Computed values

crystal; space group; functional; σSH (HSE06) [ħ/e S/cm]; HSE06 intrinsic SHC for a spin current polarized along its flow direction [ħ/e S/cm]
In2ZnIr3; P-3m1; HSE06, intrinsic part, bands filled at 300 K; 264; 6